{"formula": "rhombohedral LaLiS2", "sg": "R3m, #160", "xc": "PBEsol", "calculated Eg^dir [eV]": 2.215}